First-principles data

ordered W0.5Mo0.5O3 [R3m], n-type carriers
functional: r2SCAN+SOC
Seebeck coefficient at 300 K (doping 1e+18 per cm³): -614 μV/K
Seebeck coefficient at 300 K (doping 1e+19 per cm³): -416 μV/K
Seebeck coefficient at 300 K (doping 1e+20 per cm³): -218 μV/K
Seebeck coefficient at 300 K (doping 1e+21 per cm³): -72 μV/K

Ba5Cd2Sb4O2 [C2/m], holes
functional: HSE06+SOC
Seebeck coefficient at 300 K (doping 1e+18 per cm³): 438 μV/K
Seebeck coefficient at 300 K (doping 1e+19 per cm³): 246 μV/K
Seebeck coefficient at 300 K (doping 1e+20 per cm³): 90 μV/K
Seebeck coefficient at 300 K (doping 1e+21 per cm³): 25 μV/K

SnWO4 [Pnna], holes
functional: r2SCAN+SOC
remark: The undoped crystal's own electrons and holes change the coefficient by 10 μV/K or more up to 10¹⁸ per cm³ at 900 K, and the second set's often at heavier doping and lower temperature too. Those values hang on the gap, and on giving electrons and holes the same relaxation time. r2SCAN usually makes a gap too narrow. HSE06 gives these bands a gap of 2.05 eV
Seebeck coefficient at 300 K (doping 1e+18 per cm³): 710 μV/K
Seebeck coefficient at 300 K (doping 1e+19 per cm³): 512 μV/K
Seebeck coefficient at 300 K (doping 1e+20 per cm³): 315 μV/K
Seebeck coefficient at 300 K (doping 1e+21 per cm³): 129 μV/K

brucite magnesium hydroxide [P-3m1], n-type carriers
functional: HSE06+SOC
Seebeck coefficient at 300 K (doping 1e+18 per cm³): -391 μV/K
Seebeck coefficient at 300 K (doping 1e+19 per cm³): -201 μV/K
Seebeck coefficient at 300 K (doping 1e+20 per cm³): -62 μV/K